Calculated properties

beta-HgB$_{4}$O$_{7}$, Hg-site Ga ($\mathrm{Ga_{Hg}}$), 1 out of 4 by r2SCAN+D4 → energy of substitution -1.26 eV
Pd$_{2}$IrTe$_{2}$ (Ibam) by DFT-r2SCAN → bare Drude plasma energy 3.47 eV, smallest principal Drude plasma energy ħω_p 3.22 eV, lowest bulk plasmon energy 18.66 eV, solar energy absorption of an opaque layer 45 %, visible light transmittance of a 10 nm film 24 %, energy width ΔE of the hyperbolic window 0.00 eV
CuZr2Sb3 (P-4m2) by DFT-r2SCAN → lowest ω$_{opt}$(Γ) (< 0 if imaginary) 67.24 cm-1
NaZnAsO$_{4}$ (I$\bar{4}$) by DFT (LDA) (remark: doubtful: it relaxed to a cell whose proportions differ from the given one's by over 8%) → conduction-band effective mass 0.41 mₑ
Ni$_{2}$Ti$_{3}$V(PO$_{4}$)$_{6}$ (P1) by r2SCAN+U → conduction-band effective mass 38.00 mₑ
C5H9DyN2O8 (C2221) by r2SCAN and r2SCAN+rVV10 → maximum polar-mode LO frequency ω$_{LO}$ 3481 cm-1
Er$_{3}$CrS$_{6}$ (Pnnm), temperature: 600 K by DFT-r2SCAN → frequency ω at which the normalized cumulative κ$_{L}$ reaches 50% 52 cm-1, frequency ω at which the normalized cumulative κ$_{L}$ reaches 90% 159 cm-1
Al$_{2}$GeTe (I$\bar{4}$2d), electron carriers by HSE06 + SOC → S at carrier concentration 1e+18 cm⁻³ and T = 300 K -478 μV K⁻¹, S at carrier concentration 1e+19 cm⁻³ and T = 300 K -283 μV K⁻¹, S at carrier concentration 1e+20 cm⁻³ and T = 300 K -115 μV K⁻¹, S at carrier concentration 1e+21 cm⁻³ and T = 300 K -33 μV K⁻¹
cubic AlP, r2SCAN-optimized structure by RPA → heat of formation -0.82 eV/atom; vs experiment: formation enthalpy -39.8 kcal/mol (298 K)
Zn20Ru2U (Fd-3m) by DFT-r2SCAN → mean atomic volume 15.2 Å3/atom
Ba$_{2}$Au$_{2}$SnAs (P$\bar{6}$m2) by DFT (LDA) → electronic DOS in a window of about ±0.2 eV centered on the Fermi energy 0.530 states/eV per atom
LiNiF$_{4}$ (P2$_{1}$/c) by r2SCAN+U → m* of holes at 11° from the c-axis 1.6 mₑ, effective mass of holes in the b direction 3.8 mₑ, m$_{h}$* (11° from a*) 5.7 mₑ